Crystal & Symmetry & Theory & Result \\
\hline
VCr2Fe & F-43m & r²SCAN & spontaneous magnetization 0.20 T; P(EF) 62 % \\
Ba6Bi2NS & Fm-3m & r2SCAN+rVV10 & Re(ε) at 633 nm 11; ε2 at 633 nm 5.5 \\